Calculated properties

When MgMoB4 (space group Immm) is calculated with r2SCAN, the electric field gradient Vzz at Mg is 0.65 ×10²¹ V/m², the asymmetry parameter of the electric field gradient at Mg is 0.68, the magnitude of the Mg quadrupole coupling constant is 3.11 MHz, the frequency of the uppermost Mg NQR line is 0.866 MHz, the electric field gradient Vzz at Mo is 3.98 ×10²¹ V/m² and the asymmetry parameter of the electric field gradient at Mo is 0.98.
We ran r2SCAN+U+rVV10 on Rb2SrMnBr6 (space group Fm-3m) and found that its electric field gradient Vzz at Rb is 0.00 ×10²¹ V/m², its electric field gradient Vzz at Sr is 0.007 ×10²¹ V/m², its asymmetry parameter of the electric field gradient at Sr is 0.00, its magnitude of the Sr quadrupole coupling constant is 0.053 MHz, its frequency of the uppermost Sr NQR line is 0.009 MHz and its electric field gradient Vzz at Mn is 0.00 ×10²¹ V/m².
When PrZnGa (space group P63/mmc) is calculated with r2SCAN, the electric field gradient Vzz at Zn is 8.22 ×10²¹ V/m², the asymmetry parameter of the electric field gradient at Zn is 0.00, the magnitude of the Zn quadrupole coupling constant is 24.3 MHz, the frequency of the uppermost Zn NQR line is 7.28 MHz, the electric field gradient Vzz at Ga is 2.81 ×10²¹ V/m² and the asymmetry parameter of the electric field gradient at Ga is 0.00.
We ran r2SCAN on CaCu₆Al₆ (space group Immm, #71) and found that its electric field gradient Vzz at Ca is -0.31 ×10²¹ V/m², its asymmetry parameter of the electric field gradient at Ca is 0.32, its magnitude of the Ca quadrupole coupling constant is 0.303 MHz and its frequency of the uppermost Ca NQR line is 0.064 MHz.
When KSnSb (space group P6₃mc, #186) is calculated with r2SCAN+rVV10, the electric field gradient Vzz at K is -0.64 ×10²¹ V/m², the asymmetry parameter of the electric field gradient at K is 0.00, the magnitude of the K quadrupole coupling constant is 0.940 MHz, the frequency of the uppermost K NQR line is 0.470 MHz, the electric field gradient Vzz at Sn is -13.8 ×10²¹ V/m² and the asymmetry parameter of the electric field gradient at Sn is 0.00.
We ran r2SCAN on Ba5Zn5In (space group P-6m2) and found that its electric field gradient Vzz at In is -2.64 ×10²¹ V/m², its asymmetry parameter of the electric field gradient at In is 0.00, its magnitude of the In quadrupole coupling constant is 49.4 MHz and its frequency of the uppermost In NQR line is 8.23 MHz.
When ScAu₂Zn₂Ga (space group P3̄m1, #164) is calculated with r2SCAN, the electric field gradient Vzz at Sc is -2.15 ×10²¹ V/m², the asymmetry parameter of the electric field gradient at Sc is 0.00, the magnitude of the Sc quadrupole coupling constant is 11.5 MHz, the frequency of the uppermost Sc NQR line is 2.46 MHz, the electric field gradient Vzz at Zn is 5.47 ×10²¹ V/m² and the asymmetry parameter of the electric field gradient at Zn is 0.00.
We ran r2SCAN+rVV10 on C₁₄H₁₁BrClNO (space group P1̄, #2) and found that its electric field gradient Vzz at O is 13.3 ×10²¹ V/m², its asymmetry parameter of the electric field gradient at O is 0.32, its magnitude of the O quadrupole coupling constant is 8.23 MHz, its frequency of the uppermost O NQR line is 2.42 MHz, its electric field gradient Vzz at N is -7.76 ×10²¹ V/m² and its asymmetry parameter of the electric field gradient at N is 0.05.